At the DFT (PBEsol) level, Ba4SO3 (space group Pm-3m) shows a polycrystalline shear modulus in the Voigt-Reuss-Hill approximation of 33.61 GPa, a Hill-averaged Young's modulus of 85.56 GPa, a highest phonon frequency at q = 0 for the cell used in the calculation of 264.0 cm-1, a ν_VRH of 0.273, a longitudinal sound speed in the polycrystalline material of 4.447 km/s and a transverse wave speed c_T in a polycrystalline solid of 2.486 km/s.

According to VASP (PBE), Ba incorporated in a 10-nanometer Ga25In11N36 film has a trap energy E_T − E_V of 0.4926 eV, a log10 of the Shockley–Read–Hall lifetime of -4.36 s and a log₁₀ η_int at 10 A/cm² of 1.93 %.